Calculated properties

Calculations on Cd1 Pd7 in Fm$\bar{3}$m with DFT (LDA) yield a unit-cell volume of 467.5 Å³, a number of atoms in the cell of 32 and a volume per atom of 14.61 Å³.
With DFT (r2SCAN), we obtain for Cd2 S5 Te3 Zn6 in P3m1 a unit-cell volume (16 atoms) of 388.1 Å³ and a volume per atom of 24.25 Å³.
Calculations on CaAlRuO5 in C2/c with DFT (r2SCAN) yield a unit-cell volume (32 atoms) of 382.1 Å³.
Calculations on FeCo2Ni in P4/mmm with PET-OMat-S (machine-learned potential) yield a unit-cell volume of 44.04 Å³, a number of formula units Z of 1 and a volume per atom of 11.01 Å³.
Calculations on Al3 Hf2 Pd1 in R$\bar{3}$m with rev-vdW-DF2 yield a unit-cell volume (hexagonal axes) of 305.5 Å³ and a number of formula units Z of 3.
Calculations on YGaAl2O6 in R32 with DFT (PBE) yield a unit-cell volume (hexagonal axes, Z = 6) of 637.2 Å³.
With MACE-MPA-0 (machine-learned potential), we obtain for Hg2 Nb2 O7 in Fd$\bar{3}$m a unit-cell volume of 1211 Å³ and a number of atoms in the cell of 88.
With mBEEF, we obtain for InTaO4 in Cmcm a unit-cell volume (Z = 4) of 360.6 Å³.
With DFT (r2SCAN), we obtain for NaHg2AcF8 in P2/m a unit-cell volume (12 atoms) of 186.4 Å³.
Calculations on Ag1 In1 Sn2 in R3m with DFT (r2SCAN) yield a unit-cell volume (hexagonal axes) of 313.3 Å³, a number of formula units Z of 3 and a volume per atom of 26.11 Å³.
With rVV10, we obtain for Ge2 H8 N1 O2 P1 in P2$_{1}$/c (remark: doubtful: it relaxed to a cell whose proportions differ from the given one's by over 8%) a unit-cell volume of 666.3 Å³ and a number of formula units Z of 4.
With DFT (PBEsol), we obtain for C4VMo7 in P3m1 a unit-cell volume (12 atoms) of 144.7 Å³.